DFT results

Q: What does r2SCAN give for ilmenite NiTiO3 (space group R-3, no. 148)?
A: The unit-cell volume (hexagonal axes) is 300.0 Å³ and the number of formula units Z is 6.

Q: What does r2SCAN+U give for CsCo2P6O18 (space group C2/m)?
A: The unit-cell volume is 774.4 Å³ and the number of formula units Z is 2.

Task: estimate the r2SCAN+rVV10 result for CsScTe2 (space group I4/mcm, no. 140).
Answer: unit-cell volume (Z = 4) 634.4 Å³ and volume per atom 39.65 Å³

Q: What does SevenNet-l3i5 (machine-learned potential) give for Sc2NiZn (space group Amm2, no. 38)?
A: The unit-cell volume (8 atoms) is 148.1 Å³.

Task: estimate the r2SCAN result for In5AlP4Sb2 (space group P3m1, no. 156).
Answer: unit-cell volume (12 atoms) 332.9 Å³

Task: estimate the MACE-MPA-0 (machine-learned potential) result for NbW8 (space group I4/mmm, no. 139).
Answer: unit-cell volume (18 atoms) 292.5 Å³ and volume per atom 16.25 Å³

Q: What does r2SCAN+D3(BJ) give for GaS (space group R-3m)?
A: The unit-cell volume (hexagonal axes) is 258.2 Å³ and the number of atoms in the cell is 12.

Q: What does r2SCAN give for La5PTe4 (space group I4/mmm)?
A: The unit-cell volume (Z = 2) is 659.4 Å³.

Task: estimate the r2SCAN result for Ta3VC2 (space group P3m1, no. 156).
Answer: unit-cell volume 78.64 Å³ and number of atoms in the cell 6

Task: estimate the PBEsol result for ZrTiAgCu (space group P4mm, no. 99).
Answer: unit-cell volume (Z = 1) 66.53 Å³

Task: estimate the PBEsol result for Hf8AlGaGe2B4 (space group Imm2).
Answer: unit-cell volume (32 atoms) 543.1 Å³

Q: What does PBEsol give for W2RuPt (space group P4/mmm, no. 123)?
A: The unit-cell volume is 58.98 Å³, the number of atoms in the cell is 4 and the volume per atom is 14.75 Å³.